Crystal, Symmetry, System, Theory, Binding energy from the valence band top [eV], Binding energy shift [eV], Initial state part of the shift [eV], Screening part of the shift [eV]
BaLa2O4, Pnma, "Ba 3d core level, reference: barium, in space group 229", DFT (r2SCAN), 778.32, -2.18, -3.87, 1.69